Simulation summary

Crystal & Symmetry & Case & Functional & Remark & Result \\
\hline
(100) P2RhRuSr surface & I-4m2, No. 119 & d_slab = 7.9 Å & r2SCAN+SOC & doubtful: it includes the strain energy of another functional's geometry & surface energy 1.44 J/m2 \\
AlTh2 & I4/mcm, No. 140 & - & r2SCAN meta-GGA & - & unscreened plasma energy of free electrons 3.99 eV; least unscreened plasma energy over polarisations 3.53 eV; lowest plasmon 13.52 eV; plasmonic quality −ε1/ε2 at 633 nm 0.63; sunlight absorbed by an opaque piece 25 %; daylight through a 10 nm film 14 % \\
ordered Hf0.5Zr0.5Se0.5Te2.5 & Pm, No. 6 & - & optPBE-vdW & - & formation energy -0.72 eV/atom \\
AgMg5Rh & P4/mmm, No. 123 & Ni_Rh defect, substituted fraction x = 1/4 & BEEF-vdW & - & density of states within about 0.4 eV of the Fermi level 0.435 states/eV per atom \\
O7WY3 & C222_1, No. 20 & - & r2SCAN+U and HSE06 & - & highest polar longitudinal frequency 836 cm-1 \\
ordered Ta0.5Nb0.5Zn2Tl & P4/mmm, No. 123 & superlattice with a 1 + 1 repeat & DFT (PBEsol) & - & density of states within about 0.4 eV of the Fermi level 0.313 states/eV per atom \\
C12H12N2Te2 & P-1, No. 2 & - & r2SCAN+rVV10 & - & mean Bader basin volume (C) 10.1 Å³; mean Bader basin volume (H) 6.7 Å³; mean Bader basin volume (N) 14.7 Å³; mean Bader basin volume (Te) 38.4 Å³ \\
F6IrMg & P312, No. 149 & - & r2SCAN meta-GGA & - & shear modulus 35.2 GPa; Young's modulus 90.6 GPa; Poisson ratio 0.29; density 5.80 g/cm³; hydrostatic bulk modulus 70.0 GPa; universal anisotropy index 0.53 \\